Computed values

| Formula | Space group | System | Functional | Remark | κL ∥ a (within one 100 nm grain) [W/mK] | b-axis κph within one 100 nm crystallite [W/mK] | Phonon thermal conductivity in the c direction inside one 100 nm grain [W/mK] |
|---|---|---|---|---|---|---|---|
| BaZrGe2O7 | No. 5 | T = 600 K | r2SCAN | - | 2.0 | 1.4 | 2.1 |
| Ag2FeSnSe4 | No. 31 | T = 300 K | r2SCAN+rVV10 | - | 0.73 | 0.44 | 0.60 |
| YWN3 | No. 15 | T = 600 K | r2SCAN | - | 2.5 | 2.1 | 4.1 |
| PtGeS4 | No. 12 | T = 300 K | r2SCAN+rVV10 | - | 1.4 | 18 | 15 |
| RbCaSb | P4/nmm | at 300 K | r2SCAN+rVV10 | - | 1.5 | 1.5 | 0.81 |
| La2Ti2O7 | No. 12 | T = 300 K | r2SCAN | - | 4.2 | 2.1 | 2.7 |
| Sr2Cu2ZrS5 | C2/m | at 300 K | r2SCAN | - | 1.1 | 2.6 | 0.91 |
| ordered CdSe0.5S0.5 | No. 156 | T = 300 K | r2SCAN+rVV10 | - | 3.4 | 3.4 | 2.9 |
| RbLiO | No. 62 | T = 300 K | r2SCAN | - | 1.1 | 5.4 | 0.66 |
| Ca2MnSbO6 | No. 2 | T = 600 K | r2SCAN+U | - | 2.5 | 2.3 | 2.9 |
| LiAlSe2 | No. 33 | T = 300 K | r2SCAN | - | 4.3 | 3.6 | 4.4 |
| KLuS2 | No. 166 | T = 600 K | r2SCAN | - | 2.3 | 2.3 | 0.91 |
| In2RhS4 | No. 74 | T = 300 K | r2SCAN | metallic, and in good metals electrons carry most of the heat; the lattice part leaves out scattering by electrons, so may be too high | 2.3 | 2.4 | 1.9 |
| Sr3In2As4 | No. 58 | T = 600 K | r2SCAN+rVV10 | - | 0.62 | 0.75 | 1.4 |
| BaSb | P-6m2 | at 300 K | r2SCAN+rVV10 | - | 1.6 | 1.6 | 1.3 |
| Cu2(OH)3Cl | Pnma | at 300 K | r2SCAN | - | 3.9 | 2.9 | 2.2 |
| Gd2GeB2O8 | Pbcn | at 300 K | r2SCAN | - | 3.8 | 4.6 | 2.7 |
| In7Te10 | No. 155 | T = 600 K | r2SCAN+rVV10 | - | 0.21 | 0.21 | 0.32 |
| Ca9O2F14 | P-3 | at 300 K | r2SCAN | - | 2.3 | 2.3 | 2.3 |
| NaLuS2 | R-3m | at 600 K | r2SCAN | - | 2.2 | 2.2 | 0.69 |
| HoBi2O4I | No. 123 | T = 600 K | r2SCAN | - | 3.0 | 3.0 | 0.57 |
| HfP2S6 | No. 146 | T = 300 K | r2SCAN+rVV10 | - | 4.0 | 4.0 | 0.78 |
| Cu4ZnFeGe2S8 | No. 38 | T = 600 K | r2SCAN | - | 2.4 | 2.4 | 2.1 |
| ZnSn(BO3)2 | R-3 | at 600 K | r2SCAN | - | 4.4 | 4.4 | 3.0 |